Task: estimate the r2SCAN meta-GGA result for orthorhombic Ca$_2$(AsO$_4$)Cl (Pbcm).
Answer: Cl quadrupolar coupling magnitude 9.15 MHz and highest-frequency Cl NQR line 4.62 MHz

Task: estimate the MACE-MPA-0 (machine-learned potential) result for monoclinic indium germanate (+1.2% shear strain between [100] and [010]).
Answer: strain energy E$_s$ 0.279 meV/atom and shearing stress (τ) 0.554 GPa

Q: What does r2SCAN meta-GGA give for orthorhombic MnCoGe (Ima2)?
A: The E$_{form}$ is -0.2 eV atom⁻¹.

Q: What does optB86b-vdW give for Co4Ni2Pt3 (C2/m) (remark: doubtful: it includes the strain energy of another functional's geometry)?
A: The E$_{form}$ is 0.0 eV atom⁻¹.

Task: estimate the r2SCAN meta-GGA result for a neutral oxygen vacancy (VO) in β-gallium oxide (C2/m) (site 4i at 0.5 0 0.76, O-rich).
Answer: formation energy without structural relaxation 5.09 eV and ΔM$_{tot}$ 0.0 μB

Q: What does r2SCAN meta-GGA give for rhombohedral Sc$_2$Pd$_6$Ga (R-3m)?
A: The average Bader volume per Sc atom is 11.6 Å³, the average Bader volume per Pd atom is 19.4 Å³ and the average Bader volume per Ga atom is 11.8 Å³.

Task: estimate the MGGAC result for rhombohedral NaLi$_2$Ag$_3$C$_6$ (R32).
Answer: effective mass of electrons 0.39 m_0

Task: estimate the r2SCAN meta-GGA result for tetragonal ScPd$_{12}$Bi$_3$ (P4/mmm).
Answer: real permittivity ε′ at 633 nm -1.0 and Im(ε) at 633 nm 35